Calculations on V4O7 (space group P-1) with PBE+U yield a cell volume of 230.3 Å³ and a number of formula units Z of 2. With DFT-r2SCAN, we obtain for monoclinic Ru₄TiO₈ (space group C2/m, No. 12) a cell volume (26 atoms) of 299.8 Å³ and a volume per atom of 11.53 Å³. With DFT-PBEsol, we obtain for monoclinic Al₄N₃P (space group Cm, No. 8) a cell volume (16 atoms) of 201.7 Å³. Calculations on orthorhombic CrAm₂SbO₇ (space group Imma, No. 74) with r²SCAN+U yield a cell volume (Z = 4) of 557.9 Å³. Calculations on trigonal GaSiCN (space group P3m1, No. 156) with DFT-HSE06 yield a cell volume of 42.96 Å³ and a number of atoms in the cell of 4. Calculations on tetragonal La₅Pb₃O (space group I4/mcm, No. 140) with DFT-r2SCAN yield a cell volume (36 atoms) of 1139 Å³. Calculations on TiFe3N (space group Pm-3m) with DFT-PBEsol yield a cell volume (5 atoms) of 51.40 Å³. With DFT-r2SCAN, we obtain for trigonal Fe₂Co₂NiAl (space group P3̄m1, No. 164) a cell volume of 69.48 Å³ and a number of formula units Z of 1.